We ran DFT (r2SCAN) on Ra2ScNbO6 [Fm-3m] and found that its highest NQR transition frequency for O is 0.196 MHz.